First-principles data

1. In4MnPd5 (P4/mmm): r2SCAN (remark: not the ground state) unit-cell volume 169.6 Å³, number of atoms in the cell 10